Simulation summary

compound; symmetry; method; self-consistent r2SCAN anisotropy field [T]; magnetic hardness parameter κ (self-consistent r2SCAN); upper bound on (BH)_max from self-consistent r2SCAN [kJ/m³]; magnetization μ_0M (r2SCAN) [T]
Mn4Ir2Zn2C; P4/mmm; r2SCAN meta-GGA; -11.4; 0.00; 0; 1.35